DFT results

When KZnSb (P63/mmc) is calculated with r²SCAN, the conventional cell volume (Z = 2) is 187.0 Å³.